Simulation summary

Task: estimate the r²SCAN result for Pd5Au2In in I4/mmm.
Answer: ⟨q_Bader⟩(Pd) -0.14 e, ⟨q_Bader⟩(Au) -0.10 e and ⟨q_Bader⟩(In) 0.87 e

Q: What does r2SCAN+U give for PuZn3Cs2F12 in C2/m, #12?
A: The ⟨q_Bader⟩(Cs) is 0.94 e, the ⟨q_Bader⟩(Zn) is 1.52 e, the ⟨q_Bader⟩(Pu) is 2.75 e and the ⟨q_Bader⟩(F) is -0.77 e.

Task: estimate the r2SCAN+rVV10 result for InBaSb in Cm, #8.
Answer: ⟨q_Bader⟩(Ba) 1.25 e, ⟨q_Bader⟩(In) -0.05 e and ⟨q_Bader⟩(Sb) -1.20 e

Q: What does r²SCAN give for Zr2Mg7 in P-31m, #162?
A: The ⟨q_Bader⟩(Mg) is 0.65 e and the ⟨q_Bader⟩(Zr) is -2.27 e.

Q: What does r²SCAN give for La2NCl3 in Ibam, #72?
A: The ⟨q_Bader⟩(La) is 2.00 e, the ⟨q_Bader⟩(N) is -1.66 e and the ⟨q_Bader⟩(Cl) is -0.78 e.

Task: estimate the r²SCAN result for UCs2Te3O12 in R-3m, #166.
Answer: ⟨q_Bader⟩(Cs) 0.91 e, ⟨q_Bader⟩(U) 2.84 e, ⟨q_Bader⟩(Te) 3.33 e and ⟨q_Bader⟩(O) -1.22 e

Q: What does r²SCAN give for BaBi6O20As4 in P-1, #2?
A: The ⟨q_Bader⟩(Ba) is 1.64 e, the ⟨q_Bader⟩(Bi) is 2.04 e, the ⟨q_Bader⟩(As) is 2.80 e and the ⟨q_Bader⟩(O) is -1.25 e.

Q: What does r²SCAN give for IrMnY in Imma, #74?
A: The ⟨q_Bader⟩(Y) is 1.59 e, the ⟨q_Bader⟩(Mn) is 0.16 e and the ⟨q_Bader⟩(Ir) is -1.75 e.

Q: What does r²SCAN give for Sn2CuRh4Y in R-3m, #166?
A: The ⟨q_Bader⟩(Y) is 1.64 e, the ⟨q_Bader⟩(Rh) is -0.73 e, the ⟨q_Bader⟩(Cu) is 0.21 e and the ⟨q_Bader⟩(Sn) is 0.54 e.

Task: estimate the r²SCAN result for CuKP2S5 in P21/c, #14.
Answer: ⟨q_Bader⟩(K) 0.86 e, ⟨q_Bader⟩(Cu) 0.56 e, ⟨q_Bader⟩(P) 1.34 e and ⟨q_Bader⟩(S) -0.82 e

Task: estimate the r2SCAN+U result for PdNiF6 in R-3, #148.
Answer: ⟨q_Bader⟩(Ni) 1.57 e, ⟨q_Bader⟩(Pd) 1.92 e and ⟨q_Bader⟩(F) -0.58 e

Q: What does r²SCAN give for AuPtSc2 in Fm-3m, #225?
A: The ⟨q_Bader⟩(Sc) is 1.68 e, the ⟨q_Bader⟩(Pt) is -1.85 e and the ⟨q_Bader⟩(Au) is -1.50 e.